r2SCAN gives rhombohedral Co7Mn2Er3(01-12) surface (R-3m) a WF of 3.54 eV.

r2SCAN+U predicts that trigonal RuMnCaO6 (P312) (at 300 K) (remark: metallic, and in good metals electrons carry most of the heat; the lattice part leaves out scattering by electrons, so may be too high) has a κ_L of 5.3 W/m·K, a lattice thermal conductivity κ_pure of isotopically pure material of 5.3 W/m·K, a lattice thermal conductivity including grain-boundary scattering (100 nm grains) of 3.9 W/m·K, a phonon thermal diffusivity of 2.0 mm²/s, a volumetric specific heat at constant volume of 2.59 MJ/(m³ K) and a heat-capacity-weighted phonon–phonon linewidth in per cent of frequency of 2.2.

r2SCAN gives monoclinic La2C2Bi (C2/c) a mean Bader basin volume V_Bader of La of 23.3 Å^3, a mean Bader basin volume V_Bader of C of 16.5 Å^3 and a mean Bader basin volume V_Bader of Bi of 45.5 Å^3.

r2SCAN with HSE06 band edges gives substitutional potassium on the barium site in double perovskite YBa2SbO6 (in the growth that favours it most) (remark: further charges may be stable) a charge-state +1 formation energy (E_F at the VB maximum) of 1.50 eV, a charge-state 0 formation energy (E_F at the VB maximum) of 1.18 eV and a charge-state -1 formation energy (E_F at the VB maximum) of 1.79 eV.

r2SCAN gives Sr5Si7 (P-62m) a bulk elastic modulus of 53 GPa.

r2SCAN gives glaserite-type Mo2NaK3O8 (P-3m1) (remark: doubtful) a hole effective mass (harmonic mean over directions) of 3.293 m0.

r2SCAN0 predicts that triclinic Ba7Sr8SnO32 (P1) has a mass density of 5.10 g/cc and an energy relative to competing phases of 132 meV atom⁻¹.

r2SCAN+U gives tetragonal V2Co2SrO8 (I4_1cd) a hole eff. mass (ab plane) of 21 m0 and an effective mass of holes in the c direction of 8.7 m0.

r2SCAN gives orthorhombic InMgBa (Pnma) a modulus of elasticity in shear of 13.7 GPa, an E-modulus of 35.1 GPa, a ν of 0.28, a mass density of 4.57 g/cc, an inverse volume compressibility of 26.1 GPa and a universal anisotropy of 0.88.

r2SCAN gives cubic CuPt6Pd (Fm-3m) an electric field gradient (EFG) V_zz at palladium nuclei of 0.00 ×10²¹ V/m² and an electric field gradient (EFG) V_zz at copper nuclei of 0.00 ×10²¹ V/m².

r2SCAN gives monoclinic Al2Au2AgCu2 (C2/m) a first-neighbor distance r(Cu–Al) of 2.51 angstrom, a first-neighbor distance r(Au–Al) of 2.65 angstrom and a first-neighbor distance r(Ag–Al) of 2.79 angstrom.

r2SCAN predicts that tetragonal Pt5VP (P4/mmm) has a DOS at E_F with SOC of 0.45 per eV per atom and a cohesive energy E_c including the spin-orbit interaction of 5.31 eV atom⁻¹.

r2SCAN+rVV10 with HSE06 band edges predicts that substitutional nitrogen on the tellurium site in triclinic In2ZnTeSe3 (P1) (remark: further charges may be stable) has a 0–0 transition energy for electron capture starting from charge state 0 of 1.12 eV, a Franck–Condon relaxation energy on electron trapping by the 0 charge state of 0.35 eV, an average phonon energy for electron capture in charge state 0 of 23 meV, a Huang–Rhys factor S (lower bound, electron capture, q = 0) of 15.4, a classical barrier for nonradiative electron capture in the 0 charge state of 0.41 eV and a vertical emission energy for radiative electron capture by the 0 state of 0.77 eV.

r2SCAN+rVV10 predicts that rhombohedral Ba8P3NCl4 (R-3m) has an average Bader charge of Ba of 1.37 e, an average Bader charge of P of -1.86 e, an average Bader charge of N of -1.90 e and an average Bader charge of Cl of -0.87 e.

r2SCAN+rVV10 gives substitutional cobalt on the niobium site (5-fold site) in γ-Nb4N3 (1 in 20) a N(E) within ~0.4 eV of E_F of 0.383 states/eV per atom, a spin polarization P close to the Fermi level of -0.04 %, a total spin moment m_s of the cell of 2.2 μ_B and a largest atomic spin magnetic moment of 2.012 μ_B.

r2SCAN gives AlPO4 (I-4) a bulk elastic modulus of 21 GPa. In the lab, AlPO4 (berlinite, P3121) shows a bulk modulus of 36 GPa (single crystal, isothermal, pressure derivative assumed 4, static compression).

r2SCAN predicts that Zr3Al2O (P4132) has a bulk elastic modulus of 144 GPa.

r2SCAN+rVV10 predicts that tetragonal Bi2MnCa (P4/nmm) has a partial DOS of Ca 3d states at E_F per eV and Ca atom of 0.31, a partial DOS of Mn 3d states at E_F per eV and Mn atom of 0.057, a partial DOS of Bi 6s states at E_F per eV and Bi atom of 0.007 and a partial DOS of Bi 6p states at E_F per eV and Bi atom of 0.25.

r2SCAN+rVV10 predicts that triclinic C7H6N4S (P-1) has an average frequency weighted by the C partial VDOS of 839 1/cm, an average frequency weighted by the H partial VDOS of 1636 1/cm, an average frequency weighted by the N partial VDOS of 660 1/cm and an average frequency weighted by the S partial VDOS of 337 1/cm.

r2SCAN+U+rVV10 shifted to the HSE06 gap gives humboldtine (FeC2O4·2H2O) a real part of the refractive index at 589 nm with the electric field 3° off the a axis of 1.52, a refractive index (589 nm, nearly ⊥ ab plane) of 1.66 and a refractive index n along [010] at λ = 589 nm of 1.82.

r2SCAN predicts that BaGd2PdO5 (P4/mbm) has a largest local spin moment inside an integration sphere of 6.84 μ_B, an average spin splitting in the highest 1 eV of occupied states of 0.017 eV, a mean spin splitting ⟨ΔE_s⟩ of the empty bands (lowest 1 eV) of 0.020 eV and an energy of the lowest competing magnetic order relative to the lowest altermagnetic order of 0.0 meV per magnetic atom.

r2SCAN predicts that Pr2O2Se (P-3m1) (at 300 K) has a lattice thermal conductivity κ_L in the a direction of 15 W/m·K, a lattice contribution to the b-axis thermal conductivity of 15 W/m·K and a κ_L,c of 10 W/m·K.

r2SCAN gives the Pt 4f core level of NbPt3 (Pmmn) (reference: platinum, in space group 225) a binding energy with respect to E_F of 71.69 eV, a core-level shift (CLS) of 0.62 eV, an initial-state BE shift of 0.21 eV and a final-state contribution to the core-level shift of 0.41 eV.

r2SCAN predicts that a chemically disordered alloy of V0.75Hf0.25N (Fm-3m) has a mixing energy per atom (ΔE_mix) of -15.2 meV atom⁻¹, an interaction parameter Ω of -0.163 eV per shared site, a mass density of 8.17 g/cc and a volume in excess of the Vegard's law prediction of 3.2 %.

r2SCAN gives hexagonal Be2Hf (P6/mmm) an average Bader charge of Hf of 1.31 e.

r2SCAN gives tetragonal AuLa2O4 (I4/mmm) a DOS at E_F with SOC of 0.06 per eV per atom.

rVV10 predicts that Ti2Br5Cl (Amm2) (on the lattice of Zr2Br5Cl) (remark: doubtful: two programs disagree under rVV10) has a N(E) within ~0.2 eV of E_F of 1.146 states/eV per atom, a spin polarization P close to the Fermi level of 63.48 % and a largest atomic spin magnetic moment of 0.180 μ_B.

r2SCAN shifted to the HSE06 gap gives orthorhombic Pu3O8 (Cmcm) a static index of refraction (electronic only) of 2.69, an ion-clamped dielectric constant of 7.24, a refractive index n (λ = 589 nm) of 3.05, a long-wavelength refractive-index anisotropy of 0.726, an optical birefringence at 589 nm of 1.582 and a photon energy at which the direct absorption coefficient reaches 1 μm⁻¹ of 1.52 eV.

r2SCAN+DMFT at 600 K with a fixed double counting predicts that cubic Pd6NiCa (Fm-3m) (double counting: fixed, bands: r2scan, kelvin: 600) has a magnetic-ion share of the DMFT DOS at the gap edge where that share is smaller (0 if gapless or if a wide band sets the gap) of 0.00 %.

the study of doping limits (r2SCAN+rVV10, against HSE06's band edges) predicts that monoclinic HgAg4Ge2S7 (Cc) has a depth of the n-type pinning level below the bottom of the conduction band of 0.533 eV and a p-type Fermi-level pinning energy above the valence-band maximum of 0.54 eV.

r2SCAN gives rhombohedral NiCo (R-3m) a density of states at the Fermi level of 1.00 per eV per atom.

r2SCAN predicts that IrGaAl4 (I41/amd) (remark: metallic, and in good metals electrons carry most of the heat) has a K/μ of 2.01, a longitudinal elastic wave velocity (v_l) of 5.44 km s⁻¹, a v_t of 2.97 km s⁻¹, a v_m of 3.32 km s⁻¹, a T_D of 380 K and a theoretical minimum κ_L of 0.94 W/m·K.